Computed values

[r²SCAN+rVV10 with HSE06 band edges] cubic NbN(100)/rhombohedral BaTiO₃(112̄0) Schottky contact (remark: this method failed a lab check: a barrier's change between two metals on one substrate): n-type Schottky barrier = 0.206 eV, p-type Schottky barrier = 3.46 eV
[PBEsol] CsK₂ScP₂O₈ (No. 164), +2.4% uniaxial strain along [11-20], other dimensions held (remark: without LO-TO splitting): highest phonon wavenumber at q = 0 (without LO–TO splitting) = 1131 1/cm
[r2SCAN] TiPdIn (No. 63): Fermi-level density of states = 0.54 per eV per atom
[HSE06] monoclinic HfO₂ (No. 14), Ti incorporated on the Hf sublattice adjacent to a vacancy on the Hf sublattice (remark: the host may rearrange around Ti_Hf–v_Hf(0); Ti_Hf–v_Hf can rearrange into a lower defect; the host may rearrange around v_Hf(0)): Eb (neutral defects, energy cost of separating the pair) = 0.43 eV
[r²SCAN+rVV10] IrO(NO3)2 (P41): enthalpy of formation = -0.37 eV/atom
[r2SCAN] calcium ferrite-type SrSc₂O₄, (001) face, O termination above SrO, from the bulk band edges: E_vac − E_VBM = 5.66 eV
[vdW-DF3-opt2] Mo₅Ge₃ (No. 140): electronic density of states near the Fermi level (within about 0.4 eV) = 0.690 states/eV per atom
[r2SCAN] Y5Zn2Te (I4/mcm): logarithmic volume derivative of the magnetic moment = 1.47, B = 56.1 GPa
[HSE06] BaHg₂F₆ (No. 162): theoretical min. direct gap = 4.41 eV, theoretical band gap with SOC = 4.03 eV, theoretical min. direct gap (incl. SOC) = 4.23 eV
[r²SCAN+rVV10] C₄H₁₂Cl₂FeO₄ (No. 14): single-crystal elastic constant C11 = 44.0 GPa, single-crystal elastic constant C12 = 14.9 GPa, single-crystal elastic constant C13 = 6.4 GPa, single-crystal elastic constant C22 = 44.3 GPa, single-crystal elastic constant C23 = 16.4 GPa, single-crystal elastic constant C33 = 23.1 GPa
[r2SCAN] TiNb3Mo4 (Pmmm): C_abs/V of a small sphere in water (400–700 nm) = 12 μm²/μm³, C_abs/V of a small sphere in water (700–1350 nm) = 3.7 μm²/μm³
[DFT (HSE06)] Mg₆Ni₃Fe₂O₁₂ (No. 12), start: HSE06: HSE06 generalized Kohn–Sham gap underlying the G₀W₀ calculation = 3.17 eV